DFT results

Compound, Space group, Theory, Result
monoclinic VAg3O4, -, r²SCAN, cell volume 462.5 Å³; number of formula units Z 4
xenotime ErPO4, -, r²SCAN, cell volume 278.9 Å³; number of formula units Z 4
Ni2CoRu3Si4, P2/m, PBEsol, volume of the conventional unit cell (10 atoms) 128.6 Å³
Ba3Si4B4O17, "C2/c, no. 15", r²SCAN, unit cell volume 1383 Å³; number of formula units Z 4; volume per atom 12.35 Å³
AlIr2HfCa, "I-4m2, no. 119", PBEsol, volume of the conventional unit cell 196.5 Å³; number of atoms in the cell 10
TiRuNiAl, P4mm, PBEsol, cell volume V (4 atoms) 52.49 Å³; volume per atom 13.12 Å³
NiY4S3, "R-3m, no. 166", r²SCAN, "cell volume (hexagonal axes, Z = 3) 516.5 Å³"
C7Sn, "P3m1, no. 156", PET-OMat-S (machine-learned potential), unit cell volume 66.26 Å³; number of atoms in the cell 8
CeMg2Si2-type Pd2BaAs2, -, HSE06, cell volume V 112.2 Å³; number of atoms in the cell 5; volume per atom 22.43 Å³
AgPt8Fe2, "C2/m, no. 12", r²SCAN, conventional cell volume 330.7 Å³; number of formula units Z 2
SnMgSbAs, "Cc, no. 9", PET-MAD-S 1.6+D3(BJ) (machine-learned potential), unit cell volume (Z = 4) 488.6 Å³
SnTe, "Pm-3m, no. 221", r2SCAN+rVV10, unit cell volume (Z = 1) 57.30 Å³; volume per atom 28.65 Å³